Simulation summary

Within r²SCAN+rVV10, BaCaSi (space group P-62m) is found to have a total magnetic moment per atom of 0.0 μB/atom.
Within r²SCAN+rVV10, VWS2Te2 (space group P-6m2) is found to have a lowest zone-centre optic mode frequency (negative when imaginary) of 32.56 1/cm.
Sr2TiPt4Ga3 (space group P-4m2) was studied in r2SCAN, where its electric field gradient (EFG) V_zz at strontium nuclei equals 2.16 ×10²¹ V/m², its EFG asymmetry parameter η at the Sr site equals 0.33, its unsigned quadrupole coupling constant (QCC) of Sr equals 16.0 MHz, its highest pure quadrupole resonance frequency of strontium equals 2.64 MHz, its electric field gradient (EFG) V_zz at titanium nuclei equals 1.52 ×10²¹ V/m² and its EFG asymmetry parameter η at the Ti site equals 0.00.
Within r²SCAN+rVV10, C2/c MgGeO3(11-1) on Pnma YCuS2(100) is found to have an interfacial work of separation of 1.32 J/m2, a d_min (film–substrate) of 2.25 angstrom and an interfacial dipole of -0.528 eV.
Within r2SCAN, CsCl-type LuHg is found to have a N(E_F) of 0.52 per eV per atom.
Within HSE06, CsTmCdBr6 (space group P312) (remark: 4f levels left out) is found to have a calculated bandgap of 4.7 eV.
LaZn3Ti4O12 (space group Im-3) was studied in r²SCAN+U, where its calculated bandgap equals 0.0 eV.
Within r2SCAN, Sc5HfIn6 (space group Immm) is found to have a N(E_F) of 0.52 per eV per atom.
Within r²SCAN+rVV10, SrThP2S8 (space group P42/mbc) (at 300 K) is found to have a cubic anharmonic force as a percentage of the harmonic force at classical thermal displacements of 16, a 4ph percentage of the scattering rate of heat-carrying modes of 7 and an off-diagonal contribution to lattice thermal conductivity in percent of 7.
La3CoAl (space group C2/m) was studied in r2SCAN, where its mean atoms-in-molecules (AIM) basin volume for La equals 27.7 Å³, its mean atoms-in-molecules (AIM) basin volume for Co equals 22.5 Å³ and its mean atoms-in-molecules (AIM) basin volume for Al equals 32.2 Å³.
HfZr4C4 (space group I4/m) was studied in r2SCAN (remark: metallic, and in good metals electrons carry most of the heat), where its K/G equals 1.36, its v_l equals 7.09 km/s, its shear wave velocity equals 4.32 km/s, its average speed of sound equals 4.78 km/s, its characteristic Debye temperature Θ equals 584 K and its κ_ph,min equals 1.5 W/(m K).
Within r²SCAN+rVV10, C6H4Cl3NO2S (space group P21/c) is found to have a distance to the convex hull of 414 meV atom⁻¹, an E_coh of 4.43 eV atom⁻¹ and a density ρ of 1.90 g/cm^3.
Fm-3m Ag(110) on R-3c Al2O3(01-12), fit 2 was studied in r²SCAN+rVV10 (remark: this method failed a lab check: work of separation), where its interfacial work of separation equals 0.807 J/m2.
Within r2SCAN, La3Ga5NbO14 (space group C2) is found to have a total magnetic moment per atom of 0.0 μB/atom.
Ca2HfTaP4 (space group P2/m) was studied in r2SCAN, where its unsigned quadrupole coupling constant (QCC) of Ta equals 738 MHz and its highest pure quadrupole resonance frequency of tantalum equals 150 MHz.
Ta2Pt3 (space group Cmcm) was studied in r2SCAN, where its volume per atom equals 16 Å³ per atom.